Calculations on Hf10Ga3C6 (Pm) (compare: mixture) with BEEF-vdW against the same mixture relaxed again yield a formation energy from competing phases (BEEF-vdW) of 104 meV atom⁻¹.